DFT results

Os3ReLa2 (P6_3/mmc) by r2SCAN → net magnetic moment μ 0.0 μ_B/atom
Nb3Ti (Cmcm) by r2SCAN (remark: the magnetic order is undecided) → net magnetic moment μ 0.1 μ_B/atom
CsCuMg2Te3 (Ama2) by r2SCAN+rVV10 → net magnetic moment μ 0.0 μ_B/atom
CeN (cerium mononitride) (Fm-3m) by r2SCAN (remark: the magnetic order is undecided) → net magnetic moment μ 0.3 μ_B/atom
Cu3BrCl2 (P3m1) by r2SCAN+rVV10 → net magnetic moment μ 0.0 μ_B/atom
Mg2AgGa (Fm-3m) by r2SCAN → net magnetic moment μ 0.0 μ_B/atom
HgLuF3 (Pm-3m) by HSE06 → net magnetic moment μ 0.0 μ_B/atom
ordered K0.5Na0.5CoO2 (I-4) by r2SCAN → net magnetic moment μ 0.0 μ_B/atom